Calculated properties

AlCrMnB₂ (C2/m, monoclinic)
functional: WC
remark: doubtful: it includes the strain energy of another functional's geometry
mixing energy relative to Mn₂AlB₂ and Cr₂AlB₂ in the Cmmm structure: -11.33 meV per atom